At the DFT-r2SCAN level, a random alloy of VNbGaC (space group P63/mmc) shows a mean nearest neighbour distances (V–C) of 2.04 Å and a mean nearest neighbour distances (Nb–C) of 2.16 Å.